First-principles data

At the DFT (r2SCAN) level, MgGa2O4 [Cm] shows a volume of the unit cell of 852.6 Å³, a number of formula units Z of 12 and a volume per atom of 10.15 Å³.

At the DFT (r2SCAN) level, Ga2Hf5N3 [R-3m] shows a volume of the unit cell (hexagonal axes) of 438.0 Å³ and a number of atoms in the cell of 30.

According to hybrid DFT (HSE06), CaS2Sn [P4/mmm, no. 123] has a volume of the unit cell of 95.67 Å³ and a number of formula units Z of 1.

At the DFT (r2SCAN) level, Ni2P2Yb [I4/mmm, no. 139] shows a volume of the unit cell of 137.1 Å³ and a number of atoms in the cell of 10.

At the hybrid DFT (HSE06) level, P3Sr [C2/m, no. 12] shows a volume of the unit cell of 358.9 Å³ and a number of formula units Z of 4.

At the DFT (r2SCAN) level, LaO3Sc [R-3, no. 148] shows a volume of the unit cell (hexagonal axes) of 431.0 Å³ and a number of atoms in the cell of 30.

According to PET-MAD-S 1.6 (machine-learned potential), fcc Ir [Fm-3m] has a volume of the unit cell (4 atoms) of 57.19 Å³ and a volume per atom of 14.30 Å³.

At the DFT (r2SCAN) level, KP3O8 [C2/m] shows a volume of the unit cell of 292.5 Å³ and a number of atoms in the cell of 24.

At the DFT (PBEsol) level, Cu [Fm-3m, no. 225] shows a volume of the unit cell (4 atoms) of 45.76 Å³.

According to hybrid DFT (HSE06), ordered Zn0.75Cd0.25S [Pm-3m, no. 221] has a volume of the unit cell (8 atoms) of 139.9 Å³.

At the DFT (PBEsol) level, rock-salt ILi shows a volume of the unit cell (Z = 4) of 205.6 Å³ and a volume per atom of 25.70 Å³.

According to AM05, Pd4Se [P-42_1c, no. 114] has a volume of the unit cell of 152.9 Å³, a number of atoms in the cell of 10 and a volume per atom of 15.29 Å³.

According to GFN1-xTB (tight binding), As4In5Sb [R3m, no. 160] has a volume of the unit cell (hexagonal axes) of 881.5 Å³ and a number of formula units Z of 3.

At the DFT (r2SCAN) level, Ag6AuMg5 [Immm, no. 71] shows a volume of the unit cell (Z = 2) of 425.3 Å³.

At the WC level, BaCu2Sn [R-3m, no. 166] shows a volume of the unit cell (hexagonal axes) of 290.1 Å³ and a number of formula units Z of 3.

At the SevenNet-l3i5 (machine-learned potential) level, Ba2CdWO6 [I4/m] shows a volume of the unit cell of 306.5 Å³, a number of atoms in the cell of 20 and a volume per atom of 15.33 Å³.